First-principles data

Formula & Space group & Case & Functional & Remark & Formation energy from the elements [eV/atom] \\
\hline
HfAuCu4 & F-43m & - & r2SCAN+SOC & - & -0.29 \\
NiAg & R-3m & - & PBEsol & - & 0.21 \\
Cd$_{4}$STe$_{3}$ & I-42m & - & PET-MAD-S 1.6 (machine-learned potential) & - & -0.63 \\
Cs2I6U & P-3m1 & - & r²SCAN & - & -1.64 \\
yttrium indium scandium nitride (YIn$_{2}$ScN$_{4}$) & Pm & - & HSE06 & - & -0.81 \\
RbTlSnBr4 & I4mm & - & r2SCAN+rVV10 & - & -1.14 \\
CrAl$_{2}$ intermetallic & Pnma & magnetic ordering: ferromagnetic & r²SCAN & - & -0.11 \\
YRu2Sb2 & I4/mmm & - & PET-OMat-S (machine-learned potential) & - & -0.35 \\
CrMnRu intermetallic & Imma & - & r²SCAN & - & 0.20 \\
Ni$_{0.667}$Co$_{2.333}$V$_{2}$O$_{8}$ & Cmce & randomly mixed alloy & r2SCAN+U & - & -1.91 \\
La2Au4Zn2GaSn & C222 & - & r²SCAN & - & -0.66 \\
manganese vanadium sulfide (Mn$_{2}$VS$_{6}$) & C2/m & - & r2SCAN+rVV10 & - & -0.85 \\
RhIn$_{2}$ intermetallic & Fm-3m & - & PET-MAD-S 1.6 (machine-learned potential) & - & -0.41 \\
Gd11Ir3Br15 & P63/m & - & r2SCAN+rVV10 & - & -1.74 \\
CaIn2SnO6 & R3 & - & r2SCAN+D3(BJ) & doubtful: it includes the strain energy of another functional's geometry & -2.20 \\
HfTeSe$_{4}$ & P2/m & - & HSE06+D3 & - & -0.74 \\